With r2SCAN meta-GGA, we obtain for AuRh2Ca6 (Immm, No. 71) a Fermi-level density of states g(EF) in the presence of SOC of 0.48 per eV per atom.
Calculations on P-3m1 AgScSe2(10-10) on P41212 TeO2(110), fit 3 with r²SCAN+rVV10 yield an ideal work of separation of 1.13 J m-2, a shortest interatomic distance across the interface of 1.96 Å and an interface dipole potential step ΔV of 1.49 eV.
Calculations on SrMg2P2O8 (P-3, No. 147) with r2SCAN meta-GGA yield an average static dielectric constant of 6.7, an average polar phonon energy of 48 meV and a mean energy of the phonon modes ⟨Eph⟩ of 59 meV.
With r2SCAN meta-GGA, we obtain for MgCu2SiSeS3 (Cm, No. 8) (at T = 600 K) a median free path of the heat carriers of 62 nm, a v_median of heat-carrying phonons of 2.6 km s⁻¹ and a median relaxation time τ of the heat carriers of 18 ps.